Formula	Space group	Method	Im ε_inter at ħω = 3 eV	Im ε_inter at ħω = 5 eV
Y₂Ir₂Cu	#71	r2SCAN	15	8.3